Crystal & Space group & System & Method & Remark & Result \\
\hline
tetragonal ZrIr$_2$Zn & P4/mmm & biaxially strained by +1.5% in the (110) plane, cell otherwise fixed & PET-OMat-S (machine-learned potential) & without LO-TO splitting & highest optical phonon frequency at Γ 198 cm^-1 \\
monoclinic YAu$_6$Ga & C2/m & - & r2SCAN & metallic, and in good metals electrons carry most of the heat & Pugh's ductility index (B/G) 5.95; longitudinal wave velocity 3.09 km/s; speed of sound (transverse waves) 1.15 km/s; Debye sound velocity v$_D$ 1.30 km/s; θ$_D$ 147 K; minimal lattice thermal conductivity (k$_{min}$) 0.43 W/m·K \\
TlSrBr2Cl & Cmcm & - & HSE06 & - & calculated smallest direct band-gap energy E$_g$,dir 4.90 eV \\
YBiWO6 & P-31c & - & r2SCAN & - & EFG tensor eigenvalue V$_{zz}$ for Y 7.81 ×10²¹ V/m²; EFG asymmetry (Y) 0.00; EFG tensor eigenvalue V$_{zz}$ for Bi -1.97 ×10²¹ V/m²; EFG asymmetry (Bi) 0.00; size of the Bi NMR quadrupolar coupling C$_Q$ 20.1 MHz; highest Bi NQR frequency 3.35 MHz \\
Ca3Pd3Ge & Cmcm & - & r2SCAN & - & imaginary part of the interband dielectric function at 3 eV 6.9; imaginary part of the interband dielectric function at 5 eV 4.7 \\
orthorhombic Zn$_3$NiS$_5$ & Pmn2$_1$ & - & r²SCAN+rVV10 & - & D$_{calc}$ 4.26 g/cm³; energy above the convex hull of competing phases 61 meV atom⁻¹; energy of cohesion 3.56 eV atom⁻¹; DOS at E$_F$ 0.10 per eV per atom \\
orthorhombic Ca$_2$Mg$_2$Cu & Cmc2$_1$ & - & r2SCAN & - & imaginary part of the interband dielectric function at 3 eV 3.8; imaginary part of the interband dielectric function at 5 eV 2.6 \\
tetragonal NbMo$_4$Cr & P4/mmm & - & HSE06 & - & calculated bandgap energy 0.00 eV \\
orthorhombic CsErSiS$_4$ & P2$_1$2$_1$2$_1$ & temp. 600 K & r²SCAN+rVV10 & - & a-axis phonon thermal conductivity κ$_{ph}$ 0.59 W/m·K; κ$_{lat}$ (b axis) 0.80 W/m·K; κ$_L$ along c 0.31 W/m·K \\
rhombohedral Mg$_2$IrZn$_3$ & R$\bar{3}$m & Ir-193 Mossbauer data & r2SCAN & - & iridium isomer shift referenced to metallic iridium -0.33 mm/s \\
orthorhombic RbTl$_2$PbBr$_5$ & Immm & - & HSE06 & - & calculated smallest direct band-gap energy E$_g$,dir 3.09 eV; calculated E$_{gap}$ with SO coupling 2.38 eV; calculated minimum direct band gap with spin-orbit coupling 2.38 eV \\
Ca2AlNbO6 & C2/m & - & r²SCAN with spin–orbit coupling & - & valence-band spin splitting 0.00 meV; k-linear spin-splitting coefficient of the valence band 0.00 eV Å; energy separation of the spin-split conduction bands 0.00 meV; SOC-induced spin-splitting parameter α (conduction band) 0.00 eV Å \\